Calculated properties

Compound & Symmetry & System & measured & Functional & Formation energy [eV/atom] \\
\hline
CoMoN₂ & P6₃/mmc, hexagonal & - & - & r2SCAN & -0.35 \\
CaB2O4 & P21/c & - & CaB2O4 (Pbcn): formation enthalpy = -2027.1 kJ/mol (298 K) & r2SCAN & -2.92 \\
Na₆Hg₅O₈ & C2/m, monoclinic & - & - & r2SCAN & -1.02 \\
Sn2Ge2S3Se4Te & P3m1 & 4 + 4 superlattice & - & rev-vdW-DF2 & -0.23 \\